Simulation summary

Ba3SrMg2Si4O14 (space group #8) by r²SCAN => unit cell volume (48 atoms) 713.5 Å³